Calculated properties

Formula; Symmetry; Method; Volume-normalised absorption cross-section of a small spherical particle in water over 400–700 nm [μm²/μm³]; Volume-normalised absorption cross-section of a small spherical particle in water over 700–1350 nm [μm²/μm³]
Pt3Ge; Imma, #74; r2SCAN; 10; 2.8